Calculated properties

Crystal & Symmetry & System & Method & Seebeck coefficient with 10²¹ electrons per cm³ at 600 K from the bands alone [μV/K] & Conductivity mass with 10²¹ electrons per cm³ at 600 K [mₑ] & Complexity factor with 10²¹ electrons per cm³ at 600 K & Peak power factor with electrons at 600 K for 10 fs [μW/(cm K²)] & Peak power factor with electrons at 600 K for 10 fs along the best axis [μW/(cm K²)] & Ratio of the best axis's peak power factor with electrons at 600 K to the worst axis's at that doping \\
\hline
delafossite CuScO2 & R-3m & temperature: 600, bands: hse06, doping: 21 & Boltzmann transport at a constant relaxation time (r2SCAN's bands fitted to HSE06's, with spin-orbit coupling) & -118 & 0.83 & 4.3 & 47.1 & 49.4 & 1.1 \\